Calculations on ordered In0.4Al0.6As0.2P0.8 (space group R3m) with MGGAC yield an average electron effective mass of 0.36 m0. Calculations on ZnVP2O7 (space group P21/c) with r²SCAN+U yield an average electron effective mass of 0.54 m0. Calculations on CBr4N2S3 (space group Pna21) with HISS yield an average electron effective mass of 5.10 m0. With r²SCAN, we obtain for Na3AmF8 (space group I4/mmm) an average electron effective mass of 9.20 m0.